Compound	Symmetry	Method	Result
L12 TiPd$_{3}$	-	PBE	cell volume 60.39 Å³; number of atoms in the cell 4
K$_{2}$PtP$_{2}$	Cmcm, no. 63	r²SCAN	volume of the unit cell (20 atoms) 518.4 Å³
Cs$_{4}$K$_{4}$Te$_{3}$Se	I4mm, no. 107	r²SCAN	cell volume V 1103 Å³; number of formula units Z 2
K2AgNbO4	Pmm2	r²SCAN	unit cell volume 129.0 Å³; number of atoms in the cell 8; volume per atom 16.13 Å³
Ta$_{2}$RhAuCo$_{2}$Cd$_{2}$	P$\bar{4}$m2, no. 115	PBEsol	unit cell volume (16 atoms) 243.4 Å³
CdHgSnTe$_{4}$	I$\bar{4}$, no. 82	PET-OMat-S (machine-learned potential)	cell volume 514.9 Å³; number of atoms in the cell 14
LaMgNi$_{4}$	F$\bar{4}$3m, no. 216	BEEF-vdW	volume of the conventional unit cell 372.7 Å³; number of atoms in the cell 24
Fe$_{2}$GaV$_{3}$O$_{12}$	P$\bar{1}$, no. 2	r2SCAN+U	unit cell volume 464.0 Å³; number of formula units Z 2; volume per atom 12.89 Å³
ordered In$_{0.5}$Ga$_{0.5}$As$_{0.5}$Sb$_{0.5}$	Pmm2, no. 25	r²SCAN	unit cell volume (4 atoms) 114.8 Å³
Li$_{10}$Mn$_{2}$O$_{7}$	I$\bar{4}$m2, no. 119	r²SCAN	unit cell volume 341.2 Å³; number of atoms in the cell 38
Ag$_{4}$Au$_{5}$Ge	P4/mmm, no. 123	r²SCAN	conventional cell volume (10 atoms) 175.2 Å³; volume per atom 17.52 Å³
Ca$_{2}$Ag$_{3}$Au	R$\bar{3}$m, no. 166	r²SCAN	conventional cell volume (hexagonal axes, 18 atoms) 391.7 Å³
WInOCl$_{4}$	C2/m, no. 12	rev-vdW-DF2	unit-cell volume 319.9 Å³; number of formula units Z 2; volume per atom 22.85 Å³
W7Os3B2C6	P3m1	r²SCAN	unit cell volume (Z = 1) 196.2 Å³; volume per atom 10.90 Å³
Co$_{2}$Cu$_{2}$Ni	P$\bar{1}$, no. 2	r²SCAN	unit cell volume (Z = 1) 55.12 Å³
Ba2Pd4BiAs3	I4mm	r²SCAN	unit-cell volume 476.1 Å³; number of formula units Z 2
Ag5Se	P-62m	vdW-DF2	unit cell volume (6 atoms) 126.0 Å³
KFe$_{4}$Se$_{4}$	Amm2, no. 38	r2SCAN+rVV10	unit cell volume 419.2 Å³; number of atoms in the cell 18
ordered Sn$_{0.2}$Ge$_{0.8}$Se$_{0.4}$Te$_{0.6}$	R3m, no. 160	MACE-MPA-0 (machine-learned potential)	unit cell volume (hexagonal axes, 30 atoms) 812.8 Å³
Mg4P2O	I4/mmm	PBEsol	unit cell volume (14 atoms) 216.1 Å³
Zn$_{3}$SSe$_{2}$	Cc, no. 9	Stillinger-Weber (force field)	unit-cell volume 524.9 Å³; number of atoms in the cell 24; volume per atom 21.87 Å³
Li3Ba2AgTe4	Pmc21	r²SCAN	unit cell volume (Z = 2) 591.0 Å³; volume per atom 29.55 Å³
Li$_{2}$AlTeI$_{3}$	Cm, no. 8	r2SCAN+rVV10	cell volume 467.0 Å³; number of formula units Z 2
Zr$_{6}$SnSi$_{2}$	Pnnm, no. 58	r²SCAN	conventional cell volume 773.3 Å³; number of formula units Z 4; volume per atom 21.48 Å³